Calculated properties

1. ZrCuIn (#63): r2SCAN cell volume 218.8 Å³, number of atoms in the cell 12
2. UCTe (P4/nmm): r2SCAN cell volume (6 atoms) 127.1 Å³
3. Zn$_{5}$S$_{3}$Te$_{2}$ (#5): r2SCAN cell volume 456.5 Å³, number of formula units Z 2
4. ScTaN$_{2}$ (#160): SevenNet-0 (machine-learned potential) cell volume (hexagonal axes, Z = 3) 131.9 Å³, volume per atom 10.99 Å³
5. CdAl$_{4}$As$_{4}$S (#31): HSE06 cell volume 466.6 Å³, number of formula units Z 2
6. Cd$_{2}$STe (#156): PBEsol cell volume 116.1 Å³, number of formula units Z 1
7. TiTaAl$_{2}$ (#10): SG4 cell volume (Z = 1) 66.39 Å³, volume per atom 16.60 Å³
8. AgCuAu$_{2}$Sn$_{2}$ (#71): PBE cell volume 237.7 Å³, number of atoms in the cell 12
9. α-cristobalite silicon dioxide (#92): non-SCC DFTB (tight binding) cell volume (12 atoms) 162.2 Å³
10. gold (Au): PBEsol cell volume (4 atoms) 69.08 Å³
11. BaCaNi4Ge2 (P-6m2): r2SCAN cell volume 151.6 Å³, number of formula units Z 1
12. Zn$_{3}$SSe$_{2}$ (#186): PBE cell volume (Z = 2) 268.3 Å³
13. Ca$_{2}$FeO$_{3}$Cl (#129): r2SCAN+U+rVV10 cell volume 198.5 Å³, number of formula units Z 2
14. Al$_{3}$In$_{3}$P$_{4}$As$_{2}$ (#156): PBEsol cell volume 284.1 Å³, number of atoms in the cell 12
15. BaYAg$_{2}$ (#123): r2SCAN+SOC cell volume 112.9 Å³, number of atoms in the cell 4, volume per atom 28.24 Å³
16. ZnSiN2 (I-42d): PET-MAD-S 1.6+D3(BJ) (machine-learned potential) cell volume 162.0 Å³, number of formula units Z 4